Computed values

formula & space group & case & theory & remark & γ$_{surf}$ [J/m2] \\
\hline
(112) Al1 Co1 Cs1 F6 surface & Imma & - & r²SCAN & perhaps lowered by a distortion & 0.7 \\
(11$\bar{2}$0) B1 Fe4 Th1 surface & P6/mmm & - & r²SCAN & - & 2.2 \\
(011) Ag2 As2 Ga1 Nb1 O10 surface & Pna2$_1$ & - & r2SCAN+rVV10 & may be polar & 1.1 \\
Ag$_2$SeO$_4$ (silver(I) selenate) & Fddd & (001) face, terminated by 2 O, with Ag$_2$Se beneath & r²SCAN & - & 0.3 \\
Ti2PtGa & P4/mmm & (100) surface & r²SCAN & - & 1.7 \\
(101) Ba1 Ho2 O5 Pd1 surface & P4/mbm & Ho-terminated, with O beneath & r²SCAN & - & 1.4 \\
AlVO$_4$ (aluminium orthovanadate) & I$\bar{4}$ & (100) face & r²SCAN & - & 0.8 \\
LiCa2IBr2ClF & P21/m & (101) surface & r2SCAN+rVV10 & - & 0.2 \\
(111) Fe1 Si2 Tb1 surface & P2$_1$/m & - & r²SCAN & - & 1.4 \\
(11$\bar{2}$0) Mo1 O6 V3 surface & R3 & - & r²SCAN & - & 1.6 \\
FeBeSi & Fdd2 & (113) surface, no spin & r²SCAN & may be polar & 2.5 \\
(001) Cu2 Ir1 Rh1 surface & P4/nmm & - & r²SCAN & - & 1.8 \\
(101) Ge2 Mo1 Ti2 surface & P4/mbm & 12.3 Å thick layer & HSE06 & doubtful: it includes the strain energy of another functional's geometry & 2.3 \\
FePdNi & I4mm & (100) surface, 5.2 Å film & PET-OMat-S (machine-learned potential) & - & 1.9 \\
(010) Al1 Ba1 Ga3 N6 Th1 surface & P1 & - & r²SCAN & - & 1.2 \\
(041) Al1 B2 Co2 surface & Cmmm & - & r²SCAN & - & 1.6 \\
TaReOsAl & F-43m & (221) surface & r²SCAN & - & 3.3 \\
(010) Cs2 Pd1 S2 surface & Immm & 18.4 Å thick layer & r²SCAN & - & 0.5 \\
(211) C1 In1 Nd3 surface & Pm$\bar{3}$m & - & r²SCAN & - & 1.2 \\
(111) O3 Os1 Pb1 surface & Fd$\bar{3}$m & - & r2SCAN+rVV10 & - & 1.2 \\
(10$\bar{1}$2) Hf2 N3 Sc1 surface & P$\bar{3}$m1 & - & r²SCAN & - & 1.6 \\
Mg3HgS4 & P-43m & (110) surface & r2SCAN+rVV10 & - & 0.7 \\
(100) Nb3 Rh7 surface & C2/m & 13.7 Å thick layer & PBEsol & - & 2.6 \\
(114) Ru4 Sc3 Ta1 surface & I4/mmm & - & r²SCAN & - & 2.4 \\
(001) Bi31 In33 O1 surface & Pm & - & r2SCAN+rVV10 & - & 0.3 \\
(0001) In3 Sc1 Ti3 surface & P6$_3$/m & 7.0 Å thick layer & PET-MAD-S 1.6 (machine-learned potential) & - & 1.3 \\
(001) Os10 Sc5 Ta3 Zr2 surface & I4/mmm & - & r²SCAN & - & 3.1 \\
($\bar{1}$11) ordered Ge$_{0.4375}$Si$_{0.5625}$ surface & P1 & - & r²SCAN & - & 1.4 \\
(100) B4 Ta2 Zr1 surface & Immm & - & r²SCAN & - & 3.4 \\
(211) Ga1 N5 O14 surface & I$\bar{4}$ & - & r2SCAN+rVV10 & may be polar & 0.2 \\
(100) MgCu2-type lanthanum dialuminide surface & - & - & r2SCAN+rVV10 & - & 1.4 \\
tetragonal ordered FrSr0.75Ca0.25Bi & P4/nmm, tetragonal & (001) surface & r2SCAN+rVV10 & - & 0.2 \\